At the MACE-MPA-0 (machine-learned potential) level, Ru in Fm-3m, cubic shows a unit cell volume (4 atoms) of 56.14 Å³ and a volume per atom of 14.04 Å³. At the r2SCAN meta-GGA level, tetragonal SiS2 in I-42d, tetragonal shows a volume of the unit cell (12 atoms) of 267.4 Å³. According to HSE06 hybrid DFT, celestite (SrSO4) has a unit cell volume (24 atoms) of 313.1 Å³. According to PBE+D3(BJ), Pb3SnO4 in Pm, monoclinic has a unit-cell volume of 151.1 Å³ and a number of formula units Z of 1. At the vdW-DF-C09 level, AsTeBr in P63mc shows a unit-cell volume of 171.9 Å³, a number of atoms in the cell of 6 and a volume per atom of 28.65 Å³. According to HSE06 hybrid DFT, Sc3Al in Pm-3m, cubic has a volume of the conventional unit cell (Z = 1) of 88.04 Å³. According to r2SCAN meta-GGA, hcp Al in P63/mmc, hexagonal has a cell volume (2 atoms) of 32.04 Å³. At the PET-OMat-S (machine-learned potential) level, kesterite-type Cu2ZnSnSe4 shows a volume of the unit cell (Z = 2) of 382.2 Å³ and a volume per atom of 23.89 Å³. According to DFT-LDA, YGa5N6 in P-3m1, trigonal has a cell volume of 120.7 Å³ and a number of atoms in the cell of 12. According to PET-OMAD-S (machine-learned potential), Na2PbI4 in Cmmm, orthorhombic has a unit cell volume (14 atoms) of 529.4 Å³. At the SCAN+rVV10 level, Rb2K3LiO2Te in Pmm2 shows a volume of the unit cell (9 atoms) of 269.2 Å³ and a volume per atom of 29.91 Å³. According to AM05, BaO2 in Pnma, orthorhombic has a volume of the conventional unit cell (Z = 4) of 196.7 Å³. According to r2SCAN meta-GGA, Y2HfN3 in I4/mmm, tetragonal has a volume of the conventional unit cell of 161.6 Å³ and a number of formula units Z of 2. According to r²SCAN+rVV10, rock salt YTe in Fm-3m, cubic has a cell volume of 232.0 Å³, a number of atoms in the cell of 8 and a volume per atom of 29.00 Å³. At the r2SCAN meta-GGA level, hexagonal close-packed Ni shows a unit cell volume (2 atoms) of 21.10 Å³ and a volume per atom of 10.55 Å³. At the r2SCAN meta-GGA level, LaCuAu4In2 in R-3m shows a cell volume V (hexagonal axes) of 498.7 Å³ and a number of atoms in the cell of 24. At the PET-OMAD-S (machine-learned potential) level, Li2Sn5 in P4/mbm, tetragonal shows a unit cell volume (14 atoms) of 320.2 Å³. According to r2SCAN meta-GGA, V3SnC in Cmcm, orthorhombic has a cell volume V of 274.6 Å³, a number of atoms in the cell of 20 and a volume per atom of 13.73 Å³. At the HSE06 hybrid DFT level, CuBe30BSe32 in P-42m shows a unit cell volume of 1092 Å³ and a number of formula units Z of 1. According to MACE-MPA-0 (machine-learned potential), PbBi2SnO6 in R3, rhombohedral has a volume of the unit cell (hexagonal axes, 30 atoms) of 491.7 Å³. According to r²SCAN+rVV10, LiCrVTe3 in R-3 has a unit cell volume (hexagonal axes) of 824.0 Å³ and a number of atoms in the cell of 36. At the r2SCAN meta-GGA level, Na2USiO6 in P21/m, monoclinic shows a volume of the unit cell of 283.4 Å³, a number of atoms in the cell of 20 and a volume per atom of 14.17 Å³. At the HSE06 hybrid DFT level, Ti2MoCu in P4/mmm, tetragonal shows a conventional cell volume of 60.73 Å³ and a number of atoms in the cell of 4. At the GFN1-xTB (tight binding) level, Ge in Ia-3, cubic shows a cell volume of 361.1 Å³ and a number of atoms in the cell of 16.